Compound	Space group	Case	Method	Computed band gap [eV]	experiment
zinc-blende ZnS	-	-	hybrid DFT (HSE06)	3.4	band gap = 3.67 eV (zinc-blende, 298 K, direct, optical absorption)
Sn3Ge2Si7	No. 156	-1% equibiaxial strain in (11-20)	hybrid DFT (HSE06)	0.6	-
Pt4NiAg	No. 123	(110) surface, film 3.9 angstroms in thickness	hybrid DFT (HSE06)	0.0	-
LuSc3O6	No. 146	-	hybrid DFT (HSE06)	6.2	-